Computed values

Formula, Space group, Functional, Result
InGa2As3 (indium gallium arsenide), Cm, GGA-PBEsol, volume of the conventional unit cell (Z = 2) 292.5 Å³; volume per atom 24.38 Å³
Ag5PTe6, C2/m, r²SCAN+rVV10, volume of the conventional unit cell 579.4 Å³; number of atoms in the cell 24
GeK2Se3, P-1, HSE, unit cell volume 396.5 Å³; number of formula units Z 2; volume per atom 33.04 Å³
HfS6Se2Zr3, R-3m, r²SCAN, "unit cell volume (hexagonal axes, 36 atoms) 875.1 Å³"
AlGa3N3Sb, Amm2, MACE-MPA-0 (machine-learned potential), volume of the unit cell (16 atoms) 237.7 Å³; volume per atom 14.86 Å³
silver nitrate, P63/m, r²SCAN, conventional cell volume 126.5 Å³; number of atoms in the cell 10
α-boron trioxide, -, r²SCAN, volume of the conventional unit cell 137.4 Å³; number of atoms in the cell 15; volume per atom 9.160 Å³
LiHgVO4, Cmcm, r²SCAN, volume of the conventional unit cell 366.5 Å³; number of atoms in the cell 28; volume per atom 13.09 Å³
Nb3Co4Ge4 (niobium cobalt germanide), Immm, r²SCAN, cell volume V 302.9 Å³; number of atoms in the cell 22
CaZnO2 (calcium zinc oxide), Pnma, rigid-ion Morse (force field), unit cell volume (16 atoms) 185.7 Å³
CNNbW, Pmm2, GGA-PBEsol, cell volume V (8 atoms) 83.88 Å³
C2CoNaO6, R-3, r²SCAN+U, "cell volume (hexagonal axes, 30 atoms) 290.7 Å³; volume per atom 9.690 Å³"
NiMn2VO6 (nickel manganese vanadium oxide), P1, r²SCAN+U+rVV10, volume of the unit cell 99.10 Å³; number of formula units Z 1; volume per atom 9.910 Å³
Sr2HfTiO6 (strontium hafnium titanium oxide), P4/mbm, GGA-PBEsol, cell volume V 251.8 Å³; number of formula units Z 2
STeZn2, Cm, r²SCAN, conventional cell volume (16 atoms) 379.8 Å³
CsH2O3PTe, Cm, MACE-MPA-0 (machine-learned potential), volume of the conventional unit cell 330.3 Å³; number of atoms in the cell 16
CaHgCl4 (calcium mercury chloride), I41/a, r²SCAN+rVV10, unit-cell volume (Z = 4) 602.6 Å³
AlAs2B2P, Imm2, r²SCAN, unit cell volume 189.3 Å³; number of atoms in the cell 12
Ti6PdZn, P4mm, r²SCAN+rVV10, cell volume V 129.8 Å³; number of atoms in the cell 8
C5Si3Ti2, R3m, GGA-PBE, "volume of the conventional unit cell (hexagonal axes, Z = 3) 347.1 Å³"
V4CN3, Pmm2, mBEEF, conventional cell volume (8 atoms) 69.05 Å³
O48SbSc11W12, P2/m, r²SCAN+U, conventional cell volume (72 atoms) 850.3 Å³
SrInRhO4 (strontium indium rhodium oxide), P21/m, r²SCAN, conventional cell volume (Z = 2) 199.4 Å³
As3Ga8P4Sb, P3m1, GFN1-xTB (tight binding), unit cell volume 380.4 Å³; number of formula units Z 1
ZrTi5C6 (zirconium titanium carbide), P-3m1, GGA-PBEsol, cell volume (Z = 1) 124.5 Å³; volume per atom 10.37 Å³
Sr2In6Ge (strontium indium germanide), P-3m1, r²SCAN+SOC, cell volume V (Z = 1) 248.4 Å³; volume per atom 27.60 Å³
KSn2Cl5 (potassium tin chloride), I4/mcm, r²SCAN, unit-cell volume 899.2 Å³; number of atoms in the cell 32
γ-tungsten oxide (W18O49), -, r²SCAN+D4, volume of the conventional unit cell 878.4 Å³; number of atoms in the cell 67; volume per atom 13.11 Å³
AlO6ScTe, P321, r²SCAN, volume of the unit cell 289.7 Å³; number of atoms in the cell 27
intermetallic Y3Lu3Ru4In2, I4/mmm, GGA-PBEsol, unit-cell volume 493.8 Å³; number of formula units Z 2
intermetallic Ti2CuAl, P3m1, EAM (force field), unit-cell volume (4 atoms) 65.32 Å³
ZnTe, F-43m, r²SCAN+rVV10, unit cell volume 225.0 Å³; number of formula units Z 4